Computed values

Q: What does DFT (r2SCAN) give for CuPSe (Cmc21)?
A: The magnetic moment per atom is 0.00 μB/atom.

Task: estimate the DFT (r2SCAN) result for NaRuO3 (Fd-3m).
Answer: calculated density 4.45 g/cm3, E_hull (compound itself excluded from the hull) 51 meV atom⁻¹ and cohesive energy (E_coh) 4.51 eV per atom

Task: estimate the DFT (PBEsol) result for tetragonal MnCaSi(100) (P4/nmm) (3.9 Å thin film).
Answer: density of states within about 0.2 eV of the Fermi energy 0.903 states/eV per atom and highest spin moment of any atom 2.843 Bohr magnetons

Q: What does optB86b-vdW give for Cu3Au-type Cu3Pd (remark: doubtful)?
A: The mean magnitude of the group velocity on the Fermi surface is 6.893 10⁵ m/s.